Calculated properties

formula; symmetry; functional; net moment per formula unit [μB]
tetragonal PtZrO4; P-42_1m; r²SCAN; 0.00
SrTh2Te5; I4/mcm; r2SCAN+rVV10; 0.00